r2SCAN with HSE06 band edges gives nitrogen on the silicon site in orthorhombic zinc silicon nitride (Pna21) (optimal growth conditions for forming the defect) an energy of defect formation with the Fermi level at the gap centre of 8.97 eV.
DFT-r2SCAN predicts that Ga2Au4ScCa (R-3m) has a spectral width of the hyperbolic regime of 0.00 eV and an absorptive part ε_2 of the interband dielectric function averaged from 800 to 2500 nm of 48.
DFT-r2SCAN gives Se in place of Si at the interface of NiSi(001) on Si(001) (1.12×10¹⁴ per cm²) (remark: a nearly equal site gives another shift; the contact is strongly strained; the reference site may not be converged; an idealized interface; this method failed its lab check) an energy change on moving the impurity from bulk silicon to the interface of -1.94 eV, an energy to transfer the dopant from the NiSi interior to the interface of -1.84 eV and a partition energy ΔE_part (NiSi − Si) of -0.09 eV.
DFT-r2SCAN gives CuAg5F6 (P-1) a worst-axis ρ_0λ of 45.6 ×10⁻¹⁶ Ω m² and a spin polarization P of the electric current of 15 %.
DFT-r2SCAN predicts that Bi2Pd2Ca (P21/m) has an interband contribution to ε_2 at 3 eV of 11 and an interband contribution to ε_2 at 5 eV of 6.4.
DFT-r2SCAN gives AgYSeS (P21) a stiffness coefficient c44 of 44.1 GPa, a stiffness coefficient c55 of 30.5 GPa, a stiffness coefficient c66 of 30.7 GPa, a stiffness coefficient c15 of -1.8 GPa, a stiffness coefficient c25 of -0.1 GPa and a stiffness coefficient c35 of -3.0 GPa.
PET-OMat-S (machine-learned potential) predicts that CdZnTe2 (Pmm2) (-2% biaxial strain in the (001) plane) (remark: without LO-TO splitting) has a highest Γ-point phonon frequency of 187 cm^-1.
DFT-r2SCAN gives ReGa5 (Cmce) a worst-axis ρ_0λ of 72.1 ×10⁻¹⁶ Ω m².
DFT-r2SCAN predicts that Sr2GdNbO6 (P21/c) (at 300 K) has a frequency at which the normalised accumulated lattice thermal conductivity for 100 nm crystallites reaches 50% of 69 cm^-1 and a frequency at which the normalised accumulated lattice thermal conductivity for 100 nm crystallites reaches 90% of 212 cm^-1.
DFT-r2SCAN gives Cu4ZrSc2Si4 (Immm) a theoretical bandgap of 0.0 eV.
DFT-PBEsol predicts that ZnHgMg4O6 (C2/m) has an E_form of -2.0 eV/atom.
DFT-r2SCAN predicts that InGa2AsSb2 (Imm2) ([001] axis strained uniaxially by +4.5%) has a wavenumber of the lowest-lying optical phonon at the Brillouin zone centre (negative if imaginary) of 47.59 cm^-1.